When BaRhCuZn (R3m) is calculated with r²SCAN, the resistivity ρ at 300 K is 21.0 μΩ-cm.
We ran r²SCAN on Ti4B2C2O (P-6m2) and found that its resistivity ρ at 300 K is 25.1 μΩ-cm.